DFT results

We ran PBEsol on Cr2SbTe (space group P-6m2) and found that its unit cell volume (4 atoms) is 79.64 Å³.
When ordered PtBr0.5Cl1.5 (space group P2_1) is calculated with r2SCAN+D4, the unit cell volume (12 atoms) is 293.6 Å³ and the volume per atom is 24.47 Å³.
When Ti2P4S (space group P-6m2) is calculated with PET-MAD-S 1.6 (machine-learned potential), the unit cell volume (Z = 1) is 153.0 Å³.
We ran LDA on NOF (space group P2_12_12_1) and found that its unit cell volume (12 atoms) is 152.0 Å³.
We ran r2SCAN on Ba3GeO4 (space group Pmn21) and found that its unit cell volume (16 atoms) is 326.6 Å³.
We ran PBEsol on Na2ClBr (space group R-3m) and found that its unit cell volume (hexagonal axes) is 286.7 Å³ and its number of formula units Z is 3.
When GeBiSbTe4 (space group R3m) is calculated with rev-vdW-DF2, the unit cell volume (hexagonal axes, 21 atoms) is 667.2 Å³.
We ran PET-OMat-S (machine-learned potential) on SrCrO2 (space group P4/mmm) (remark: not the ground state) and found that its unit cell volume (4 atoms) is 57.49 Å³ and its volume per atom is 14.37 Å³.
When Zn2TeS (space group P-4m2) is calculated with r2SCAN, the unit cell volume is 94.62 Å³ and the number of formula units Z is 1.
When the Pt-Ni compound PtNi5 (space group P2/m) is calculated with PBE, the unit cell volume (6 atoms) is 71.12 Å³.
When Hf4CN3 (space group P4/mmm) is calculated with MACE-MPA-0 (machine-learned potential), the unit cell volume is 94.44 Å³ and the number of formula units Z is 1.
When NbCl3Br (space group C2/m) is calculated with r2SCAN+D3(BJ), the unit cell volume (20 atoms) is 512.7 Å³ and the volume per atom is 25.63 Å³.